First-principles data

According to r2SCAN+rVV10, CsTlY2S4 (space group #187) (absolute temperature 600 K) has a frequency below which heat is carried in 100 nm grains (50%) of 96 cm-1 and a frequency below which heat is carried in 100 nm grains (90%) of 157 cm-1.

According to r2SCAN+rVV10, Cd4BeTe5 (space group I-4) (at 300 K) has a frequency below which heat is carried in 100 nm grains (50%) of 29 cm-1 and a frequency below which heat is carried in 100 nm grains (90%) of 84 cm-1.

At the r²SCAN level, Mn2Hf3S8 (space group #12) (absolute temperature 600 K) shows a frequency below which heat is carried in 100 nm grains (50%) of 41 cm-1 and a frequency below which heat is carried in 100 nm grains (90%) of 126 cm-1.

According to r²SCAN, Ca5SnS6 (space group #12) (absolute temperature 600 K) has a frequency below which heat is carried in 100 nm grains (50%) of 118 cm-1 and a frequency below which heat is carried in 100 nm grains (90%) of 253 cm-1.